Computed values

[r2SCAN meta-GGA] Mo₄Ru₃Al [P4/mmm]: volume of the unit cell = 117.6 Å³, number of formula units Z = 1
[r2SCAN meta-GGA] TaW₂ [P6₃/mmc]: volume of the unit cell (Z = 4) = 207.8 Å³
[HSE06 hybrid DFT] ZrVW₂ [P4/mmm]: volume of the unit cell = 65.99 Å³, number of atoms in the cell = 4
[MACE-MPA-0 (machine-learned potential)] Zr₂CoS₄ [Cm]: volume of the unit cell (Z = 2) = 270.5 Å³
[PET-MAD-S 1.6 (machine-learned potential)] Hf₂S₃O [P2₁]: volume of the unit cell (Z = 2) = 225.1 Å³, volume per atom = 18.76 Å³
[DFT (PBEsol)] Ca2AuC [Cmcm]: volume of the unit cell = 325.2 Å³, number of atoms in the cell = 16, volume per atom = 20.32 Å³
[r²SCAN+rVV10] C4H5CdClN2O3 [P21/c]: volume of the unit cell = 704.0 Å³, number of formula units Z = 4, volume per atom = 11.00 Å³
[rVV10] ZrSeHI [Cm]: volume of the unit cell (8 atoms) = 170.7 Å³, volume per atom = 21.34 Å³